DFT results

Within r2SCAN+rVV10 shifted to the HSE06 gap, RbNdSiSe₄ (P2₁/m) is found to have a long-wavelength refractive index of 2.32, a high-frequency dielectric constant ε∞ of 5.39, a refractive index at 589 nm of 2.45, a Δn(λ → ∞) of 0.096, a birefringence at a wavelength of 589 nm of 0.125 and an Abbe coefficient of 13.

Na₂Ca₃Si₃O₁₀ (C2/c) was studied in DFT (r2SCAN), where its splitting of the top two valence bands equals 0.00 eV.

The (111) face of Nd₂ZrVO₆ (P2₁/c) was studied in DFT (r2SCAN) (remark: 4f levels left out), where its surface ionization potential equals 3.20 eV.

Within DFT (r2SCAN), CrAlB (Cmcm) is found to have a B0 of 206 GPa.

Within r2SCAN with spin–orbit coupling, holes in NH4LiBeF4 (Pna21) (remark: The holes are so heavy that they may hop rather than move in bands, which the calculation assumes) is found to have a 600 K Seebeck coefficient when doped to 1e+18 carriers per cubic centimeter of 844 μV K⁻¹, a 600 K Seebeck coefficient when doped to 1e+19 carriers per cubic centimeter of 646 μV K⁻¹, a 600 K Seebeck coefficient when doped to 1e+20 carriers per cubic centimeter of 447 μV K⁻¹ and a 600 K Seebeck coefficient when doped to 1e+21 carriers per cubic centimeter of 248 μV K⁻¹.

Within r2SCAN+rVV10 with HSE06 band edges, 1L-ZrS₂ in contact with Mo(111) (remark: the sheet didn't stay whole; this method failed a lab check: a barrier's change between two contacts, against spectra) is found to have an Ec − EF at the interface of 0.535 eV and an EF − Ev at the interface of 1.451 eV.

Within DFT (r2SCAN), Mg₄AgIn₅ (P4/mmm) is found to have an energy width ΔE of the hyperbolic window of 0.00 eV and an average interband ε₂ between 800 and 2500 nm of 36.

Within DFT (r2SCAN), a nearest-neighbor Y_Hf–In_Hf pair in monoclinic HfO₂ (P2₁/c) (remark: the host may rearrange around In_Hf–Y_Hf(0)) is found to have a transition level (0/-2) above Ev of 0.34 eV.

Holes in BrCl (Cmcm) was studied in r2SCAN with spin–orbit coupling, where its peak relaxation-time-normalized power factor at 300 K equals 12 ×10¹⁰ W/(m K² s), its peak relaxation-time-normalized power factor at 600 K equals 34 ×10¹⁰ W/(m K² s) and its peak relaxation-time-normalized power factor at 900 K equals 49 ×10¹⁰ W/(m K² s).

EuCa₂Zn₂ (Cmmm) was studied in hybrid DFT (HSE06), where its frequency of the lowest Γ-point optical mode (negative values denote imaginary frequencies) equals 58.47 cm⁻¹.

Within r2SCAN+rVV10 with HSE06 band edges, the Ru(0001)–HfO₂(100) (polar orthorhombic hafnia type) interface is found to have an Ec − EF at the interface of 2.22 eV.

Within r2SCAN+SOC, TaRh (Pnma) is found to have a volume per atom of 15.9 Å³ per atom.

Within DFT (r2SCAN), RbMgCl3 (Pm-3m) (+1% biaxial strain in the (110) plane) is found to have a frequency of the lowest Γ-point optical mode (negative values denote imaginary frequencies) of 67.89 cm⁻¹, a mean high-frequency relative permittivity of 2.693 and a long-wavelength index of refraction (isotropic average) of 1.641.

N_Se in BaLaAgSe₂S (Cmcm) was studied in r2SCAN+rVV10 with HSE06 band edges (remark: further charges may be stable), where its N_unpaired (q = 0) equals 1 and its N_unpaired (q = -1) equals 0.00.

Within r2SCAN with HSE06 band edges, Nb on Hf's site in Ca2HfO4 (Pbam) is found to have an emission FWHM at 300 K for hole capture in charge state 0 of 0.73 eV.

Within MS0, the (100) surface of Co2Cu5 (Immm) (4.9 Å film) (remark: doubtful: it includes the strain energy of another functional's geometry) is found to have a surface energy of 1.85 J m⁻².